Simulation summary

r2SCAN predicts that NbAgSrO4 (Cc) has a volume of the unit cell of 2030 Å³ and a number of formula units Z of 20.
PBE gives cubic Laves phase Ir2Tm a volume of the unit cell of 427.0 Å³, a number of formula units Z of 8 and a volume per atom of 17.79 Å³.
r2SCAN gives InScBa2Se5 (Cmc21) a volume of the unit cell (36 atoms) of 1057 Å³.
HISS gives PbSnSi2CGe3 (Cm) a volume of the unit cell of 343.9 Å³ and a number of atoms in the cell of 16.
LDA gives H2InFeO4 (Pm) a volume of the unit cell (8 atoms) of 76.17 Å³.
r2SCAN gives Ir5Ti (Cmmm) a volume of the unit cell (Z = 2) of 171.4 Å³.
PET-OMAD-S (machine-learned potential) predicts that Al2AsSb (R3m) has a volume of the unit cell (hexagonal axes, 12 atoms) of 311.2 Å³.
PET-OMAD-S (machine-learned potential) predicts that Pb3YS4 (Pm-3m) has a volume of the unit cell (8 atoms) of 195.1 Å³.